First-principles data

| Compound | Space group | Functional | Remark | Total magnetic moment [μB/formula unit] |
|---|---|---|---|---|
| Sc2Ti3Co2 | C2/m, no. 12 | DFT (r2SCAN) | - | 0.00 |
| ZnAlPS | Pmc21 | DFT (r2SCAN) | - | 0.00 |
| Ca3Cd3H2 | P4mm | DFT (r2SCAN) | - | 0.00 |
| NaReSiO6 | P2/c | DFT (r2SCAN) | - | 0.00 |
| LaCo6As2 | P4/mmm, no. 123 | DFT (PBEsol) | another spin order may be lower | 8.54 |
| LiCrSi2O6 pyroxene | C2/c, no. 15 | r²SCAN+U | the magnetic order is undecided | 0.00 |
| BaCu2O4 | Cmmm | DFT (r2SCAN) | - | 0.00 |
| Na2AgCu3O6 | C2/m, no. 12 | r²SCAN+U | - | 0.00 |
| Tl4HgTe3 | Iba2, no. 45 | r²SCAN+rVV10 | - | 0.00 |
| HfMo2O8 | P4/nnc, no. 126 | DFT (r2SCAN) | - | 0.00 |
| Cu2CoSiS4 | Pc, no. 7 | r²SCAN+rVV10 | not the ground state | 3.00 |
| CuF2 | Pbca, no. 61 | LDA+U | - | 0.00 |
| Co3Pt4Cu | P4/mmm, no. 123 | DFT (PBEsol) | - | 7.00 |
| Ba2RuCoO6 | Fm-3m, no. 225 | DFT (r2SCAN) | another spin order may be lower | 6.65 |
| Pd2CuAg | R-3m, no. 166 | DFT (r2SCAN) | - | 0.00 |
| Ti3Nb2B6 | Cmmm, no. 65 | DFT (r2SCAN) | - | 0.00 |
| Mg2Fe2Se5 | Pmmn, no. 59 | r²SCAN+rVV10 | - | 0.00 |
| Ba2RhPt4Sb3 | P-4m2, no. 115 | DFT (r2SCAN) | - | 1.34 |
| MnCuGa | P-6m2, no. 187 | HSEsol | another spin order may be lower | 3.82 |
| Zr3GeC | Cmcm, no. 63 | DFT (r2SCAN) | - | 0.00 |
| VSSe | P-6m2, no. 187 | r²SCAN+rVV10 | another spin order may be lower | 0.93 |
| LiBO2 | Aem2 | DFT (r2SCAN) | - | 0.00 |
| Y2RhIn | Fm-3m | DFT (r2SCAN) | - | 0.00 |
| TmAg2In | Fm-3m | DFT (PBEsol) | other calculations of this phase find no net moment | 1.41 |